First-principles data

Q: What does r2SCAN+rVV10 give for monoclinic CoCrSe4 in P2/m, no. 10?
A: The unit cell volume (6 atoms) is 114.3 Å³.

Task: estimate the DFT-r2SCAN result for Rb2KPdCl2F4 in I4/m.
Answer: cell volume V 447.1 Å³, number of atoms in the cell 20 and volume per atom 22.35 Å³

Q: What does DFT-r2SCAN give for SrRuO3(O2) in P21/m?
A: The cell volume is 180.7 Å³ and the number of atoms in the cell is 14.

Task: estimate the DFT-r2SCAN result for Ca3InP3 in Pnma.
Answer: unit cell volume 675.6 Å³, number of formula units Z 4 and volume per atom 24.13 Å³

Task: estimate the DFT-PBEsol result for SnNb2CCl2 in P-3m1.
Answer: volume of the unit cell (12 atoms) 229.3 Å³

Q: What does DFT-HSE06 give for hexagonal TlGaO3 in P6_3/mmc, no. 194?
A: The unit cell volume is 121.7 Å³ and the number of formula units Z is 2.

Q: What does DFT-r2SCAN give for FeSc17Ir6O36 in P1?
A: The unit cell volume is 699.6 Å³, the number of atoms in the cell is 60 and the volume per atom is 11.66 Å³.

Q: What does r2SCAN+rVV10 give for hexagonal SnS2 in P6_3/mmc, no. 194?
A: The unit cell volume is 154.8 Å³ and the number of atoms in the cell is 6.

Q: What does DFT-r2SCAN give for Nb2O5 in P64?
A: The volume of the unit cell is 673.3 Å³ and the number of atoms in the cell is 42.

Task: estimate the DFT-r2SCAN result for tetragonal Ti2TaGe2 in P4/mbm, no. 127.
Answer: unit cell volume 160.1 Å³ and number of formula units Z 2

Task: estimate the DFT-PBEsol result for tetragonal BeGa2Te4 in I-4, no. 82.
Answer: cell volume V 389.2 Å³ and number of atoms in the cell 14

Task: estimate the DFT-PBEsol result for delafossite CuInO2 in R-3m, no. 166.
Answer: cell volume V (hexagonal axes, 12 atoms) 163.6 Å³

Task: estimate the DFT (LDA) result for rock-salt SnSe.
Answer: unit cell volume 210.0 Å³ and number of formula units Z 4

Q: What does r2SCAN+U give for spinel MgCo2O4?
A: The unit cell volume (Z = 8) is 529.2 Å³.

Q: What does DFT-PBEsol give for hexagonal Mn5Ni in P6_3/mmc, no. 194?
A: The volume of the unit cell is 133.7 Å³ and the number of formula units Z is 2.

Task: estimate the DFT-r2SCAN result for rhombohedral MgSc2O4 in R3m, no. 160.
Answer: volume of the conventional unit cell (hexagonal axes) 497.7 Å³ and number of formula units Z 6